Computed values

r²SCAN+U+rVV10 run on titanium(I) fluoride (TiF) (No. 166) finished: ratio of absorption cross-section to particle volume for a small sphere suspended in water at wavelengths of 400 to 700 nm = 14 μm²/μm³, ratio of absorption cross-section to particle volume for a small sphere suspended in water at wavelengths of 700 to 1350 nm = 3.3 μm²/μm³
r2SCAN meta-GGA run on tantalum digermanide (TaGe2) (No. 129) finished: ratio of absorption cross-section to particle volume for a small sphere suspended in water at wavelengths of 400 to 700 nm = 7.1 μm²/μm³, ratio of absorption cross-section to particle volume for a small sphere suspended in water at wavelengths of 700 to 1350 nm = 6.9 μm²/μm³
r2SCAN meta-GGA run on Mg2AgAu5 (No. 55) finished: ratio of absorption cross-section to particle volume for a small sphere suspended in water at wavelengths of 400 to 700 nm = 26 μm²/μm³, ratio of absorption cross-section to particle volume for a small sphere suspended in water at wavelengths of 700 to 1350 nm = 1.4 μm²/μm³
r2SCAN meta-GGA run on La2PdAl10 (No. 139) finished: ratio of absorption cross-section to particle volume for a small sphere suspended in water at wavelengths of 400 to 700 nm = 11 μm²/μm³, ratio of absorption cross-section to particle volume for a small sphere suspended in water at wavelengths of 700 to 1350 nm = 3.8 μm²/μm³
r²SCAN+rVV10 run on AsTe (No. 164) finished: ratio of absorption cross-section to particle volume for a small sphere suspended in water at wavelengths of 400 to 700 nm = 5.5 μm²/μm³, ratio of absorption cross-section to particle volume for a small sphere suspended in water at wavelengths of 700 to 1350 nm = 1.5 μm²/μm³
r2SCAN meta-GGA run on La2NbIr3Ge4 (No. 115) finished: ratio of absorption cross-section to particle volume for a small sphere suspended in water at wavelengths of 400 to 700 nm = 16 μm²/μm³, ratio of absorption cross-section to particle volume for a small sphere suspended in water at wavelengths of 700 to 1350 nm = 5.8 μm²/μm³
r2SCAN meta-GGA run on SrAu2Zn9 (No. 141) finished: ratio of absorption cross-section to particle volume for a small sphere suspended in water at wavelengths of 400 to 700 nm = 12 μm²/μm³, ratio of absorption cross-section to particle volume for a small sphere suspended in water at wavelengths of 700 to 1350 nm = 3.4 μm²/μm³
r2SCAN meta-GGA run on hexagonal Laves phase FeBe2 finished: ratio of absorption cross-section to particle volume for a small sphere suspended in water at wavelengths of 400 to 700 nm = 14 μm²/μm³, ratio of absorption cross-section to particle volume for a small sphere suspended in water at wavelengths of 700 to 1350 nm = 5.1 μm²/μm³
r2SCAN meta-GGA run on ScRu3C (No. 221) finished: ratio of absorption cross-section to particle volume for a small sphere suspended in water at wavelengths of 400 to 700 nm = 5.8 μm²/μm³, ratio of absorption cross-section to particle volume for a small sphere suspended in water at wavelengths of 700 to 1350 nm = 5.9 μm²/μm³
r2SCAN meta-GGA run on Nb3WRe (No. 63) finished: ratio of absorption cross-section to particle volume for a small sphere suspended in water at wavelengths of 400 to 700 nm = 10 μm²/μm³, ratio of absorption cross-section to particle volume for a small sphere suspended in water at wavelengths of 700 to 1350 nm = 3.8 μm²/μm³
r2SCAN meta-GGA run on CaSc4Cu5 (P4/mmm) finished: ratio of absorption cross-section to particle volume for a small sphere suspended in water at wavelengths of 400 to 700 nm = 29 μm²/μm³, ratio of absorption cross-section to particle volume for a small sphere suspended in water at wavelengths of 700 to 1350 nm = 8.4 μm²/μm³
r2SCAN meta-GGA run on BaSrCa2Rh (No. 123) finished: ratio of absorption cross-section to particle volume for a small sphere suspended in water at wavelengths of 400 to 700 nm = 32 μm²/μm³, ratio of absorption cross-section to particle volume for a small sphere suspended in water at wavelengths of 700 to 1350 nm = 9.1 μm²/μm³
r2SCAN meta-GGA run on WCo5 (No. 189) finished: ratio of absorption cross-section to particle volume for a small sphere suspended in water at wavelengths of 400 to 700 nm = 8.7 μm²/μm³, ratio of absorption cross-section to particle volume for a small sphere suspended in water at wavelengths of 700 to 1350 nm = 3.7 μm²/μm³
r2SCAN meta-GGA run on Ba2Zn4Al3Sn (No. 115) finished: ratio of absorption cross-section to particle volume for a small sphere suspended in water at wavelengths of 400 to 700 nm = 14 μm²/μm³, ratio of absorption cross-section to particle volume for a small sphere suspended in water at wavelengths of 700 to 1350 nm = 7.1 μm²/μm³
r2SCAN meta-GGA run on ThFe2Ge2 (No. 139) finished: ratio of absorption cross-section to particle volume for a small sphere suspended in water at wavelengths of 400 to 700 nm = 15 μm²/μm³, ratio of absorption cross-section to particle volume for a small sphere suspended in water at wavelengths of 700 to 1350 nm = 5.1 μm²/μm³
r2SCAN meta-GGA run on Sr3CaSi8 (R32) finished: ratio of absorption cross-section to particle volume for a small sphere suspended in water at wavelengths of 400 to 700 nm = 8.8 μm²/μm³, ratio of absorption cross-section to particle volume for a small sphere suspended in water at wavelengths of 700 to 1350 nm = 1.5 μm²/μm³
r2SCAN meta-GGA run on Ba3Al2SnSi (No. 44) finished: ratio of absorption cross-section to particle volume for a small sphere suspended in water at wavelengths of 400 to 700 nm = 13 μm²/μm³, ratio of absorption cross-section to particle volume for a small sphere suspended in water at wavelengths of 700 to 1350 nm = 4.5 μm²/μm³
r2SCAN meta-GGA run on Ag4Ga5Al (P2/m) finished: ratio of absorption cross-section to particle volume for a small sphere suspended in water at wavelengths of 400 to 700 nm = 8.2 μm²/μm³, ratio of absorption cross-section to particle volume for a small sphere suspended in water at wavelengths of 700 to 1350 nm = 2.0 μm²/μm³
r2SCAN meta-GGA run on Sr2Zn3Ga5 (No. 72) finished: ratio of absorption cross-section to particle volume for a small sphere suspended in water at wavelengths of 400 to 700 nm = 14 μm²/μm³, ratio of absorption cross-section to particle volume for a small sphere suspended in water at wavelengths of 700 to 1350 nm = 6.8 μm²/μm³
r2SCAN meta-GGA run on Ag2SF (No. 74) finished: ratio of absorption cross-section to particle volume for a small sphere suspended in water at wavelengths of 400 to 700 nm = 25 μm²/μm³, ratio of absorption cross-section to particle volume for a small sphere suspended in water at wavelengths of 700 to 1350 nm = 14 μm²/μm³
r2SCAN meta-GGA run on YbCu2 (No. 194) finished: ratio of absorption cross-section to particle volume for a small sphere suspended in water at wavelengths of 400 to 700 nm = 21 μm²/μm³, ratio of absorption cross-section to particle volume for a small sphere suspended in water at wavelengths of 700 to 1350 nm = 4.1 μm²/μm³
r2SCAN meta-GGA run on ThCr2Si2-type PrNi2As2 finished: ratio of absorption cross-section to particle volume for a small sphere suspended in water at wavelengths of 400 to 700 nm = 20 μm²/μm³, ratio of absorption cross-section to particle volume for a small sphere suspended in water at wavelengths of 700 to 1350 nm = 5.7 μm²/μm³
r2SCAN meta-GGA run on MgCuGa (No. 62) finished: ratio of absorption cross-section to particle volume for a small sphere suspended in water at wavelengths of 400 to 700 nm = 12 μm²/μm³, ratio of absorption cross-section to particle volume for a small sphere suspended in water at wavelengths of 700 to 1350 nm = 3.1 μm²/μm³
r2SCAN meta-GGA run on NiPS (Pmn21) finished: ratio of absorption cross-section to particle volume for a small sphere suspended in water at wavelengths of 400 to 700 nm = 12 μm²/μm³, ratio of absorption cross-section to particle volume for a small sphere suspended in water at wavelengths of 700 to 1350 nm = 8.3 μm²/μm³
r2SCAN meta-GGA run on Ti4CrTc5 (P4/mmm) finished: ratio of absorption cross-section to particle volume for a small sphere suspended in water at wavelengths of 400 to 700 nm = 9.2 μm²/μm³, ratio of absorption cross-section to particle volume for a small sphere suspended in water at wavelengths of 700 to 1350 nm = 4.0 μm²/μm³
r2SCAN meta-GGA run on Zr3Co3Ga (No. 63) finished: ratio of absorption cross-section to particle volume for a small sphere suspended in water at wavelengths of 400 to 700 nm = 13 μm²/μm³, ratio of absorption cross-section to particle volume for a small sphere suspended in water at wavelengths of 700 to 1350 nm = 4.3 μm²/μm³
r2SCAN meta-GGA run on Bi2ZrF11 (No. 72) finished: ratio of absorption cross-section to particle volume for a small sphere suspended in water at wavelengths of 400 to 700 nm = 3.7 μm²/μm³, ratio of absorption cross-section to particle volume for a small sphere suspended in water at wavelengths of 700 to 1350 nm = 15 μm²/μm³
r2SCAN meta-GGA run on Ca2Ag3Ge (No. 69) finished: ratio of absorption cross-section to particle volume for a small sphere suspended in water at wavelengths of 400 to 700 nm = 27 μm²/μm³, ratio of absorption cross-section to particle volume for a small sphere suspended in water at wavelengths of 700 to 1350 nm = 6.4 μm²/μm³
r2SCAN meta-GGA run on CaYIrGe2 (No. 12) finished: ratio of absorption cross-section to particle volume for a small sphere suspended in water at wavelengths of 400 to 700 nm = 14 μm²/μm³, ratio of absorption cross-section to particle volume for a small sphere suspended in water at wavelengths of 700 to 1350 nm = 6.9 μm²/μm³
r2SCAN meta-GGA run on La2PdCuZn4 (No. 38) finished: ratio of absorption cross-section to particle volume for a small sphere suspended in water at wavelengths of 400 to 700 nm = 16 μm²/μm³, ratio of absorption cross-section to particle volume for a small sphere suspended in water at wavelengths of 700 to 1350 nm = 5.5 μm²/μm³
r2SCAN meta-GGA run on CaIrIn (No. 62) finished: ratio of absorption cross-section to particle volume for a small sphere suspended in water at wavelengths of 400 to 700 nm = 17 μm²/μm³, ratio of absorption cross-section to particle volume for a small sphere suspended in water at wavelengths of 700 to 1350 nm = 5.4 μm²/μm³
r2SCAN meta-GGA run on La2RuCu (No. 38) finished: ratio of absorption cross-section to particle volume for a small sphere suspended in water at wavelengths of 400 to 700 nm = 14 μm²/μm³, ratio of absorption cross-section to particle volume for a small sphere suspended in water at wavelengths of 700 to 1350 nm = 3.8 μm²/μm³